At the DFT-r2SCAN level, Sr2Ir3PtGa4 (P-4m2) shows a mean Bader charge (Sr) of 1.42 e, a mean Bader charge (Ir) of -1.27 e, a mean Bader charge (Pt) of -0.96 e and a mean Bader charge (Ga) of 0.48 e.

According to mBEEF, Hf2MoPt (No. 123) has a volume of 17.4 Å³/atom.

At the DFT-r2SCAN level, Zr3WMn8 (No. 1) shows a field gradient Vzz (W) of 7.21 ×10²¹ V/m² and a field gradient's asymmetry (W) of 0.19.

At the DFT-HSE06 level, Pt3Ag2Cu (No. 164) (-1% strain applied along the [11-20] axis) shows a density of states within about 0.2 eV of the Fermi level of 0.310 states/eV per atom, an energy relative to the unstrained cell of 1.211 meV/atom and a uniaxial stress, positive in tension of -2.583 GPa.

According to DFT-r2SCAN, Sr2PdO4 (I4/mmm) has a formation energy of -2.01 eV/atom.

At the r2SCAN+rVV10 level, Rb2NpS2Cl2 (No. 139) shows a cohesive energy of 4.20 eV/atom and a density of 3.98 g/cm³.

At the DFT-r2SCAN level, the (11-20) Zn2SiO4 surface (No. 148) shows a surface energy of 1.13 J/m2.

At the DFT-HSE06 level, Cs2NiMoSe4 (No. 70) shows a computed band gap of 1.36 eV.

According to DFT-r2SCAN, Zr2TaPd9 (No. 123) has a site moments (Ta) of 0.30 μB.

According to r2SCAN+rVV10, AuBO3 (No. 14) has a layer ionisation energy of 7.54 eV, a layer electron affinity of 5.95 eV, a layer thickness between outermost nuclei of 1.65 Å, a layer spacing in the crystal of 3.60 Å and a shortest contact between layers of 2.85 Å.

According to DFT-r2SCAN, LaHfTaN3 (No. 11) has a nearest neighbours (Ta–N) of 2.15 Å, a nearest neighbours (Hf–N) of 2.26 Å and a nearest neighbours (La–N) of 2.50 Å.

At the DFT-HSE06 level, Mg8B5N10I (No. 74) shows a computed band gap of 3.93 eV.